Simulation summary

LiBaSr2Sc2GaAs2O5 in I-4m2, light: sun, lifetime: 1, gap: G0W0, bands: semilocal by a photovoltaic cell's simulation (drift-diffusion, with G0W0's gap and AMSET on r2SCAN's bands) => cell efficiency in sunlight 13.7 %, open-circuit voltage in sunlight 1.32 V, short-circuit current per watt in sunlight 124 mA/W, fill factor in sunlight 83 %